DFT results

IrCrTa2 in P4/mmm
functional: PBEsol+DMFT
electronic heat capacity coefficient γ: 7.060 mJ/(mol K²)

Al6Ga2Fe(10-10) in P-62m, d_slab = 6.1 Å
functional: PBEsol+DMFT
electronic heat capacity coefficient γ: 21.753 mJ/(mol K²)

RhCaSb2 in R3m
functional: r2SCAN+rVV10
energy above hull: 116 meV/atom
cohesive energy: 4.12 eV/atom
states at Fermi level: 0.39 per eV per atom
unenhanced Sommerfeld coefficient: 3.68 mJ/(mol K²)
density: 6.59 g/cm³
formation energy with spin-orbit coupling: -0.711 eV/atom

Y5MgS6 in C2/m
functional: DFT-r2SCAN
energy above hull: 47 meV/atom
cohesive energy: 5.46 eV/atom
states at Fermi level: 0.34 per eV per atom
unenhanced Sommerfeld coefficient: 9.7 mJ/(mol K²)
density: 4.44 g/cm³